Calculated properties

| compound | space group | method | result |
|---|---|---|---|
| monoclinic NaPbYO3 | P21/m | r2SCAN+rVV10 | Pb 6s electron count per atom (filled states) 1.7; Pb 6s-band center vs. VBM (occupied states) -5.73 eV; Pb 6p electron count per atom (filled states) 1.2; Pb 6p-band center vs. VBM (occupied states) -2.69 eV; Y 4d electron count per atom (filled states) 1.2; Y 4d-band center vs. VBM (occupied states) -2.39 eV |
| Ag2TeS | C2 | r²SCAN | S 3p electron count per atom (filled states) 4.8; S 3p-band center vs. EF (occupied states) -3.14 eV |
| Ca2Pd3AgSb4 | P-4m2 | r²SCAN | Sb 5p electron count per atom (filled states) 3.8; Sb 5p-band center vs. EF (occupied states) -3.33 eV |
| triclinic Cs2Pd(SO4)2 | P-1 | r²SCAN | Cs 5p electron count per atom (filled states) 6.0; Cs 5p-band center vs. VBM (occupied states) -6.49 eV; Pd 4d electron count per atom (filled states) 8.6; Pd 4d-band center vs. VBM (occupied states) -1.23 eV; S 3p electron count per atom (filled states) 1.2; S 3p-band center vs. VBM (occupied states) -6.72 eV |
| MgCrB14 | Imma | r²SCAN | Cr 3d electron count per atom (filled states) 4.9; Cr 3d-band center vs. EF (occupied states) -3.00 eV; B 2p electron count per atom (filled states) 2.4; B 2p-band center vs. EF (occupied states) -6.30 eV |
| tetragonal MgInGaSe4 | I-4 | r2SCAN+rVV10 | Se 4p electron count per atom (filled states) 4.7; Se 4p-band center vs. VBM (occupied states) -1.93 eV |
| monoclinic Mo4Mn2Al3C3 | C2/c | r²SCAN | Mo 4d electron count per atom (filled states) 5.2; Mo 4d-band center vs. EF (occupied states) -3.61 eV; Mn 3d electron count per atom (filled states) 5.6; Mn 3d-band center vs. EF (occupied states) -2.99 eV; Al 3p electron count per atom (filled states) 2.2; Al 3p-band center vs. EF (occupied states) -3.83 eV |
| trigonal RbNaPoCl6 | P312 | r2SCAN+rVV10 | Rb 4p electron count per atom (filled states) 6.0; Rb 4p-band center vs. VBM (occupied states) -8.34 eV; Po 6p electron count per atom (filled states) 2.4; Cl 3p electron count per atom (filled states) 5.5; Cl 3p-band center vs. VBM (occupied states) -1.12 eV |
| monoclinic GaVO2 | C2/m | r2SCAN+U | Ga 4s electron count per atom (filled states) 0.9; Ga 4s-band center vs. EF (occupied states) -6.36 eV; Ga 4p electron count per atom (filled states) 1.5; Ga 4p-band center vs. EF (occupied states) -3.98 eV; V 3d electron count per atom (filled states) 3.1; V 3d-band center vs. EF (occupied states) -3.01 eV |
| tetragonal Sr2Cu3SnGe4 | P-4m2 | r²SCAN | Ge 4s electron count per atom (filled states) 1.6; Ge 4s-band center vs. EF (occupied states) -8.56 eV; Ge 4p electron count per atom (filled states) 3.3; Ge 4p-band center vs. EF (occupied states) -3.02 eV |
| AuSb2P | Cm | r²SCAN | P 3p electron count per atom (filled states) 3.6; P 3p-band center vs. EF (occupied states) -3.78 eV |
| tetragonal LaScGa | P4/nmm | r²SCAN | Ga 4s electron count per atom (filled states) 1.2; Ga 4s-band center vs. EF (occupied states) -6.11 eV; Ga 4p electron count per atom (filled states) 2.6; Ga 4p-band center vs. EF (occupied states) -1.42 eV |
| orthorhombic Sr3Te2Se | Immm | r2SCAN+rVV10 | Te 5s electron count per atom (filled states) 1.8; Te 5s-band center vs. VBM (occupied states) -9.73 eV; Te 5p electron count per atom (filled states) 5.4; Te 5p-band center vs. VBM (occupied states) -1.29 eV; Se 4p electron count per atom (filled states) 5.4; Se 4p-band center vs. VBM (occupied states) -1.58 eV |
| rhombohedral Bi2SnS4 | R-3m | r2SCAN+rVV10 | Bi 6s electron count per atom (filled states) 2.0; Bi 6s-band center vs. VBM (occupied states) -10.38 eV; Bi 6p electron count per atom (filled states) 2.2; Sn 5s electron count per atom (filled states) 1.9; Sn 5s-band center vs. VBM (occupied states) -5.32 eV; Sn 5p electron count per atom (filled states) 1.6 |
| triclinic C12H12BN8Tl | P-1 | r2SCAN+rVV10 | C 2p electron count per atom (filled states) 2.7; C 2p-band center vs. VBM (occupied states) -4.86 eV; N 2p electron count per atom (filled states) 3.6; N 2p-band center vs. VBM (occupied states) -4.57 eV; H 1s electron count per atom (filled states) 0.7; H 1s-band center vs. VBM (occupied states) -6.59 eV |
| orthorhombic La2GdMg3Ir2Pd | Amm2 | r²SCAN | La 5d electron count per atom (filled states) 2.4; La 5d-band center vs. EF (occupied states) -2.41 eV; La 4f electron count per atom (filled states) 0.2; La 4f-band center vs. EF (occupied states) -1.87 eV; Gd 5d electron count per atom (filled states) 2.2; Gd 5d-band center vs. EF (occupied states) -2.43 eV |
| tetragonal VPd3Cu2 | P4/mmm | r²SCAN | V 3d electron count per atom (filled states) 3.7; V 3d-band center vs. EF (occupied states) -1.75 eV; Pd 4d electron count per atom (filled states) 9.4; Pd 4d-band center vs. EF (occupied states) -3.10 eV; Cu 3d electron count per atom (filled states) 9.8; Cu 3d-band center vs. EF (occupied states) -2.20 eV |
| triclinic SrCdAs2O7 | P-1 | r²SCAN | Cd 4d electron count per atom (filled states) 9.9; Cd 4d-band center vs. VBM (occupied states) -5.85 eV; As 4s electron count per atom (filled states) 0.5; As 4s-band center vs. VBM (occupied states) -8.30 eV; As 4p electron count per atom (filled states) 1.2; As 4p-band center vs. VBM (occupied states) -4.47 eV |
| rhombohedral Sc4Ir2CuZn | R-3m | r²SCAN | Zn 3d electron count per atom (filled states) 9.9; Zn 3d-band center vs. EF (occupied states) -7.54 eV |
| Ti3CoIr2GaAl2 | Amm2 | r²SCAN | Ga 4s electron count per atom (filled states) 1.2; Ga 4s-band center vs. EF (occupied states) -7.05 eV; Ga 4p electron count per atom (filled states) 2.5; Ga 4p-band center vs. EF (occupied states) -3.28 eV; Al 3p electron count per atom (filled states) 2.4; Al 3p-band center vs. EF (occupied states) -3.25 eV |
| monoclinic ScCrCl6 | C2 | r2SCAN+U+rVV10 | Sc 3d electron count per atom (filled states) 1.5; Cr 3d electron count per atom (filled states) 4.5; Cr 3d-band center vs. VBM (occupied states) -2.02 eV; Cl 3p electron count per atom (filled states) 5.4; Cl 3p-band center vs. VBM (occupied states) -1.89 eV |
| cubic Sc12Fe6Bi | Im-3 | r²SCAN | Bi 6p electron count per atom (filled states) 4.1; Bi 6p-band center vs. EF (occupied states) -3.39 eV |
| K2MoBr6 | I4/m | r2SCAN+U+rVV10 | K 3p electron count per atom (filled states) 6.0; K 3p-band center vs. VBM (occupied states) -12.15 eV; Mo 4d electron count per atom (filled states) 4.5; Mo 4d-band center vs. VBM (occupied states) -2.85 eV; Br 4p electron count per atom (filled states) 5.4; Br 4p-band center vs. VBM (occupied states) -1.54 eV |
| monoclinic LiCo(CO3)(PO4) | P21 | r2SCAN+U | O 2p electron count per atom (filled states) 4.8; O 2p-band center vs. VBM (occupied states) -3.03 eV |
| BaIr2GeP | I4mm | r²SCAN | Ge 4p electron count per atom (filled states) 3.1; Ge 4p-band center vs. EF (occupied states) -3.76 eV; P 3p electron count per atom (filled states) 3.7; P 3p-band center vs. EF (occupied states) -5.14 eV |
| orthorhombic HfZr2IrAg2Al3 | Amm2 | r²SCAN | Ag 4d electron count per atom (filled states) 9.6; Ag 4d-band center vs. EF (occupied states) -5.72 eV; Al 3p electron count per atom (filled states) 2.5; Al 3p-band center vs. EF (occupied states) -3.10 eV |
| YPtP | P63/mmc | r²SCAN | Y 4d electron count per atom (filled states) 2.0; Y 4d-band center vs. EF (occupied states) -3.34 eV; Pt 5d electron count per atom (filled states) 8.9; Pt 5d-band center vs. EF (occupied states) -4.20 eV; P 3p electron count per atom (filled states) 3.8; P 3p-band center vs. EF (occupied states) -4.35 eV |
| orthorhombic La2GaAl | Amm2 | r²SCAN | La 5d electron count per atom (filled states) 2.1; La 5d-band center vs. EF (occupied states) -1.26 eV; La 4f electron count per atom (filled states) 0.1; La 4f-band center vs. EF (occupied states) -0.87 eV; Ga 4s electron count per atom (filled states) 1.1; Ga 4s-band center vs. EF (occupied states) -5.93 eV |
| triclinic C18H10F8 | P-1 | r2SCAN+rVV10 | C 2p electron count per atom (filled states) 2.6; C 2p-band center vs. VBM (occupied states) -5.71 eV; H 1s electron count per atom (filled states) 0.7; H 1s-band center vs. VBM (occupied states) -6.46 eV; F 2p electron count per atom (filled states) 5.1; F 2p-band center vs. VBM (occupied states) -6.87 eV |
| triclinic KFe(NO3)(PO4) | P-1 | r2SCAN+U | K 3p electron count per atom (filled states) 6.0; K 3p-band center vs. VBM (occupied states) -11.44 eV; Fe 3d electron count per atom (filled states) 5.6; Fe 3d-band center vs. VBM (occupied states) -5.60 eV; P 3p electron count per atom (filled states) 1.0; P 3p-band center vs. VBM (occupied states) -5.00 eV |
| triclinic Na5H7Se4O18 | P-1 | r²SCAN | H 1s electron count per atom (filled states) 0.4; H 1s-band center vs. VBM (occupied states) -6.47 eV; Se 4p electron count per atom (filled states) 1.4; Se 4p-band center vs. VBM (occupied states) -5.11 eV; O 2p electron count per atom (filled states) 4.9; O 2p-band center vs. VBM (occupied states) -2.16 eV |
| tetragonal NbIr3In2 | P4/mmm | r²SCAN | In 5p electron count per atom (filled states) 2.2; In 5p-band center vs. EF (occupied states) -4.64 eV |